Calculated properties

At the HSE06 + SOC level, the InxGa1−xP (x = 0.5625)/In0.1875Al0.8125As0.625P0.375 heterojunction, strained to In0.5625Ga0.4375P (001) shows a CBO (In0.1875Al0.8125As0.625P0.375 − In0.5625Ga0.4375P) of 0.067 eV, a VBO (In0.5625Ga0.4375P − In0.1875Al0.8125As0.625P0.375) of 0.109 eV, a calculated band gap Eg of In0.5625Ga0.4375P of 1.816 eV and a calculated band gap Eg of In0.1875Al0.8125As0.625P0.375 of 1.992 eV.
According to HSE06 + SOC, the HgxMg1−xSe (x = 0.0625)/CdS1−xSex (x = 0.0625) heterojunction, strained to InP (001) has a CBO (CdS0.9375Se0.0625 − Hg0.0625Mg0.9375Se) of -0.983 eV, a VBO (Hg0.0625Mg0.9375Se − CdS0.9375Se0.0625) of -0.114 eV, a calculated band gap Eg of Hg0.0625Mg0.9375Se of 3.130 eV and a calculated band gap Eg of CdS0.9375Se0.0625 of 2.033 eV.
At the HSE06 + SOC level, the InxAl1−xAs (x = 0.5625)/Al0.625Ga0.375As0.375Sb0.625 heterojunction, strained to InP (001) shows a CBO (Al0.625Ga0.375As0.375Sb0.625 − In0.5625Al0.4375As) of 0.594 eV, a VBO (In0.5625Al0.4375As − Al0.625Ga0.375As0.375Sb0.625) of -0.503 eV, a calculated band gap Eg of In0.5625Al0.4375As of 1.293 eV and a calculated band gap Eg of Al0.625Ga0.375As0.375Sb0.625 of 1.384 eV.
According to a dielectric-dependent hybrid + SOC, the β-(AlxGa1−x)2O3 (x = 0.375)/β-Ga2O3 heterojunction, strained to β-Al0.75Ga1.25O3 (−201) has a CBO (β-Ga2O3 − β-Al0.75Ga1.25O3) of -0.597 eV, a calculated band gap Eg of β-Al0.75Ga1.25O3 of 5.946 eV and a calculated band gap Eg of β-Ga2O3 of 5.210 eV.
According to HSE06 + SOC, GaSb/In0.5625Al0.4375Sb on InAs0.5Sb0.5(001) has a CBO (In0.5625Al0.4375Sb − GaSb) of 0.473 eV, a VBO (GaSb − In0.5625Al0.4375Sb) of 0.291 eV, a calculated band gap Eg of GaSb of 0.142 eV and a calculated band gap Eg of In0.5625Al0.4375Sb of 0.906 eV.
At the a dielectric-dependent hybrid + SOC level, β-AlGaO3/β-In0.25Ga1.75O3 on β-Ga2O3(−201) shows a CBO (β-In0.25Ga1.75O3 − β-AlGaO3) of -0.885 eV, a calculated band gap Eg of β-AlGaO3 of 6.05 eV and a calculated band gap Eg of β-In0.25Ga1.75O3 of 4.87 eV.
According to HSE06 + SOC, GaN/In0.3125Al0.6875N on GaN(10−10) has a CBO (In0.3125Al0.6875N − GaN) of -0.186 eV and a calculated band gap Eg of GaN of 3.222 eV.
At the HSE06 + SOC level, the Si1−xGex (x = 0.75)/Si1−xGex (x = 0.3125) heterojunction, strained to Si0.75Ge0.25 (001) shows a CBO (Si0.6875Ge0.3125 − Si0.25Ge0.75) of -0.175 eV, a VBO (Si0.25Ge0.75 − Si0.6875Ge0.3125) of 0.457 eV, a calculated band gap Eg of Si0.25Ge0.75 of 0.728 eV and a calculated band gap Eg of Si0.6875Ge0.3125 of 1.01 eV.
At the a dielectric-dependent hybrid + SOC level, the LaScxY1−xO3 (x = 0.25)/BaxPb1−xHfO3 (x = 0.5) heterojunction, strained to Ba0.5Pb0.5HfO3 (001) (remark: this method failed a lab check: barrier for electrons) shows a CBO (Ba0.5Pb0.5HfO3 − LaSc0.25Y0.75O3) of -1.865 eV.
According to HSE06 + SOC, the AlAs1−xPx (x = 0.3125)/AlAs1−xPx (x = 0.6875) heterojunction, strained to GaAs (001) has a CBO (AlAs0.3125P0.6875 − AlAs0.6875P0.3125) of -0.165 eV, a VBO (AlAs0.6875P0.3125 − AlAs0.3125P0.6875) of 0.116 eV, a calculated band gap Eg of AlAs0.6875P0.3125 of 1.930 eV and a calculated band gap Eg of AlAs0.3125P0.6875 of 1.880 eV.
According to a dielectric-dependent hybrid + SOC, the CaSnxGe1−xO3 (x = 0.5)/PbTiO3 heterojunction, strained to CaTiO3 (001) (remark: this method failed a lab check: barrier for electrons) has a CBO (PbTiO3 − CaSn0.5Ge0.5O3) of -0.754 eV.
According to HSE06 + SOC, the In0.3125Ga0.6875As0.25P0.75/AlxGa1−xAs (x = 0.5625) heterojunction, strained to GaAs (001) has a CBO (Al0.5625Ga0.4375As − In0.3125Ga0.6875As0.25P0.75) of 0.221 eV, a VBO (In0.3125Ga0.6875As0.25P0.75 − Al0.5625Ga0.4375As) of 0.003 eV, a calculated band gap Eg of In0.3125Ga0.6875As0.25P0.75 of 1.732 eV and a calculated band gap Eg of Al0.5625Ga0.4375As of 1.956 eV.
At the HSE06 + SOC level, the InxGa1−xP (x = 0.8125)/In0.6875Al0.3125As0.375P0.625 heterojunction, strained to InP (001) shows a CBO (In0.6875Al0.3125As0.375P0.625 − In0.8125Ga0.1875P) of 0.185 eV, a VBO (In0.8125Ga0.1875P − In0.6875Al0.3125As0.375P0.625) of 0.001 eV, a calculated band gap Eg of In0.8125Ga0.1875P of 1.368 eV and a calculated band gap Eg of In0.6875Al0.3125As0.375P0.625 of 1.554 eV.
At the HSE06 + SOC level, the CdS0.5625Se0.3125Te0.125/HgxCd1−xS (x = 0.0625) heterojunction, strained to InP (001) shows a CBO (Hg0.0625Cd0.9375S − CdS0.5625Se0.3125Te0.125) of -0.0500 eV, a VBO (CdS0.5625Se0.3125Te0.125 − Hg0.0625Cd0.9375S) of 0.543 eV, a calculated band gap Eg of CdS0.5625Se0.3125Te0.125 of 1.47 eV and a calculated band gap Eg of Hg0.0625Cd0.9375S of 1.96 eV.
At the a dielectric-dependent hybrid + SOC level, the SrZrO3/BaZrO3 heterojunction, strained to BaZrO3 (001) (remark: this method failed a lab check: barrier for electrons) shows a CBO (BaZrO3 − SrZrO3) of -0.424 eV.
At the a dielectric-dependent hybrid + SOC level, the LaInO3/SrZrxTi1−xO3 (x = 0.75) heterojunction, strained to LaInO3 (001) (remark: this method failed a lab check: barrier for electrons) shows a CBO (SrZr0.75Ti0.25O3 − LaInO3) of -0.557 eV.
At the HSE06 + SOC level, GaN/In0.125Al0.5625Ga0.3125N on GaN(0001) shows a CBO (In0.125Al0.5625Ga0.3125N − GaN) of 0.235 eV, a calculated band gap Eg of GaN of 3.223 eV and a calculated band gap Eg of In0.125Al0.5625Ga0.3125N of 3.778 eV.
At the a dielectric-dependent hybrid + SOC level, the β-(AlxGa1−x)2O3 (x = 0.75)/β-(AlxGa1−x)2O3 (x = 0.125) heterojunction, strained to β-Al1.25Ga0.75O3 (−201) shows a CBO (β-Al0.25Ga1.75O3 − β-Al1.5Ga0.5O3) of -1.102 eV, a calculated band gap Eg of β-Al1.5Ga0.5O3 of 6.984 eV and a calculated band gap Eg of β-Al0.25Ga1.75O3 of 5.501 eV.
At the HSE06 + SOC level, the Si1−xGex (x = 0.9375)/Si1−xSnx (x = 0.125) heterojunction, strained to Si0.375Ge0.625 (001) shows a CBO (Si0.875Sn0.125 − Si0.0625Ge0.9375) of -0.432 eV, a VBO (Si0.0625Ge0.9375 − Si0.875Sn0.125) of 0.492 eV, a calculated band gap Eg of Si0.0625Ge0.9375 of 0.769 eV and a calculated band gap Eg of Si0.875Sn0.125 of 0.830 eV.
According to HSE06 + SOC, the AlAs1−xPx (x = 0.9375)/AlAs heterojunction, strained to GaAs (001) has a CBO (AlAs − AlAs0.0625P0.9375) of 0.417 eV, a VBO (AlAs0.0625P0.9375 − AlAs) of -0.316 eV, a calculated band gap Eg of AlAs0.0625P0.9375 of 1.871 eV and a calculated band gap Eg of AlAs of 1.971 eV.
At the HSE06 + SOC level, the InxAl1−xAs (x = 0.6875)/GaAs1−xSbx (x = 0.75) heterojunction, strained to AlP0.1875Sb0.8125 (110) shows a CBO (GaAs0.25Sb0.75 − In0.6875Al0.3125As) of 0.315 eV, a VBO (In0.6875Al0.3125As − GaAs0.25Sb0.75) of -0.647 eV, a calculated band gap Eg of In0.6875Al0.3125As of 0.793 eV and a calculated band gap Eg of GaAs0.25Sb0.75 of 0.460 eV.
At the HSE06 + SOC level, the In0.1875Ga0.8125As0.8125P0.1875/Al0.625Ga0.375As0.6875P0.3125 heterojunction, strained to GaAs (001) shows a CBO (Al0.625Ga0.375As0.6875P0.3125 − In0.1875Ga0.8125As0.8125P0.1875) of 0.245 eV, a VBO (In0.1875Ga0.8125As0.8125P0.1875 − Al0.625Ga0.375As0.6875P0.3125) of 0.425 eV, a calculated band gap Eg of In0.1875Ga0.8125As0.8125P0.1875 of 1.232 eV and a calculated band gap Eg of Al0.625Ga0.375As0.6875P0.3125 of 1.903 eV.
According to HSE06 + SOC, the GaAs1−xSbx (x = 0.125)/AlxGa1−xAs (x = 0.5) heterojunction, strained to GaAs (001) has a CBO (Al0.5Ga0.5As − GaAs0.875Sb0.125) of 0.394 eV, a VBO (GaAs0.875Sb0.125 − Al0.5Ga0.5As) of 0.506 eV, a calculated band gap Eg of GaAs0.875Sb0.125 of 1.057 eV and a calculated band gap Eg of Al0.5Ga0.5As of 1.956 eV.
At the HSE06 + SOC level, the In0.1875Ga0.8125As0.3125Sb0.6875/InAs heterojunction, strained to InAs (001) shows a CBO (InAs − In0.1875Ga0.8125As0.3125Sb0.6875) of -0.538 eV, a VBO (In0.1875Ga0.8125As0.3125Sb0.6875 − InAs) of 0.498 eV, a calculated band gap Eg of In0.1875Ga0.8125As0.3125Sb0.6875 of 0.340 eV and a calculated band gap Eg of InAs of 0.300 eV.
According to HSE06 + SOC, the Si1−xGex (x = 0.5)/Si1−xGex (x = 0.84375) heterojunction, strained to Ge (001) has a CBO (Si0.15625Ge0.84375 − Si0.5Ge0.5) of 0.366 eV, a VBO (Si0.5Ge0.5 − Si0.15625Ge0.84375) of -0.190 eV, a calculated band gap Eg of Si0.5Ge0.5 of 0.668 eV and a calculated band gap Eg of Si0.15625Ge0.84375 of 0.844 eV.
At the HSE06 + SOC level, the In0.3125Al0.375Ga0.3125As/In0.0625Ga0.9375As0.8125P0.1875 heterojunction, strained to GaAs (001) shows a CBO (In0.0625Ga0.9375As0.8125P0.1875 − In0.3125Al0.375Ga0.3125As) of -0.025 eV, a VBO (In0.3125Al0.375Ga0.3125As − In0.0625Ga0.9375As0.8125P0.1875) of -0.029 eV, a calculated band gap Eg of In0.3125Al0.375Ga0.3125As of 1.446 eV and a calculated band gap Eg of In0.0625Ga0.9375As0.8125P0.1875 of 1.393 eV.
According to HSE06 + SOC, the In0.1875Al0.125Ga0.6875P/GaAs1−xPx (x = 0.75) heterojunction, strained to GaAs (001) has a CBO (GaAs0.25P0.75 − In0.1875Al0.125Ga0.6875P) of -0.0169 eV, a VBO (In0.1875Al0.125Ga0.6875P − GaAs0.25P0.75) of -0.223 eV, a calculated band gap Eg of In0.1875Al0.125Ga0.6875P of 1.89 eV and a calculated band gap Eg of GaAs0.25P0.75 of 1.65 eV.
According to HSE06 + SOC, the GaAs1−xPx (x = 0.0625)/AlxGa1−xAs (x = 0.8125) heterojunction, strained to Al0.8125Ga0.1875As (001) has a CBO (Al0.8125Ga0.1875As − GaAs0.9375P0.0625) of 0.188 eV, a VBO (GaAs0.9375P0.0625 − Al0.8125Ga0.1875As) of 0.470 eV, a calculated band gap Eg of GaAs0.9375P0.0625 of 1.32 eV and a calculated band gap Eg of Al0.8125Ga0.1875As of 1.98 eV.
According to HSE06 + SOC, CdSe0.1875Te0.8125/MgTe on CdSe0.0625Te0.9375(001) has a CBO (MgTe − CdSe0.1875Te0.8125) of 1.213 eV, a VBO (CdSe0.1875Te0.8125 − MgTe) of 0.601 eV, a calculated band gap Eg of CdSe0.1875Te0.8125 of 1.146 eV and a calculated band gap Eg of MgTe of 2.960 eV.
At the HSE06 + SOC level, Si0.46875Ge0.53125/Si0.6875Ge0.3125 on Si0.8125Ge0.1875(001) shows a CBO (Si0.6875Ge0.3125 − Si0.46875Ge0.53125) of -0.0867 eV, a VBO (Si0.46875Ge0.53125 − Si0.6875Ge0.3125) of 0.224 eV, a calculated band gap Eg of Si0.46875Ge0.53125 of 0.850 eV and a calculated band gap Eg of Si0.6875Ge0.3125 of 0.987 eV.
According to HSE06 + SOC, the ZnSe/MgS heterojunction, strained to MgS (001) has a CBO (MgS − ZnSe) of 0.579 eV, a VBO (ZnSe − MgS) of 1.637 eV, a calculated band gap Eg of ZnSe of 2.323 eV and a calculated band gap Eg of MgS of 4.539 eV.
At the HSE06 + SOC level, AlN/In0.375Al0.625N on GaN(0001) shows a CBO (In0.375Al0.625N − AlN) of -1.766 eV, a calculated band gap Eg of AlN of 5.080 eV and a calculated band gap Eg of In0.375Al0.625N of 2.795 eV.